First-principles data

- tetragonal lead(IV) oxide (#87), -4.5% uniaxial strain along [110]: DSH+SOC computed band-gap energy 2.3 eV [measured: unstrained PbO2 (β, P42/mnm): optical gap 1.7 eV]